Simulation summary

With PBE+D3(BJ), we obtain for SbSeI [Pnma] a volume of the conventional unit cell of 368.6 Å³, a number of formula units Z of 4 and a volume per atom of 30.72 Å³.